Simulation summary

- Ge15Si3Se28S8 (space group P222, no. 16), gap: own, wavelength: 589, thickness: 500: r2SCAN with independent particles and HSEsol's gap polarization anisotropy of the absorption onset 0.08 eV, abs. coeff. (589 nm) 0.00 per μm, theoretical maximum solar cell efficiency for a film 500 nm thick 17.0 %, electronic contribution to the relative permittivity at the independent-particle level 4.17